formula; symmetry; functional; result
Nb2VSnSe8; #156; PBEsol+DMFT; "largest long-lived d-shell local moment in the paramagnetic state 1.153 μB; largest instantaneous d-shell magnetic moment 2.100 μB; m*/m_band 1.671"
Ca2Ge3O8; #12; HSEsol; magnetization M 0.00 μB per atom